{"formula": "Hf3Sn2S5Se5", "sg": "P3m1, #156", "xc": "rVV10", "K0 [GPa]": 36}
{"formula": "MgCu2SiSTe3", "sg": "Cm, #8", "xc": "MACE-MPA-0 (machine-learned potential)", "K0 [GPa]": 49}
{"formula": "ordered PbZr0.75Ti0.25O3", "sg": "Pm, #6", "xc": "HSE06", "total magnetic moment per atom [Bohr magnetons per atom]": 0.00}
{"formula": "C14H11N3S2", "sg": "P-1, #2", "xc": "r2SCAN+rVV10", "theoretical electronic band gap [eV]": 1.18}